DFT results

Crystal; Symmetry; Theory; Remark; Result
BIrNi₂Sc; P4/mmm, No. 123; r2SCAN; -; "elastic constant C11 327 GPa; elastic constant C12 120 GPa; elastic constant C13 104 GPa; elastic constant C33 470 GPa; elastic constant C44 35.7 GPa; elastic constant C66 39.6 GPa"
In2PdHg2Cl8; C2/m; HSE06; doubtful: it includes the strain energy of another functional's geometry; E_form -0.77 eV per atom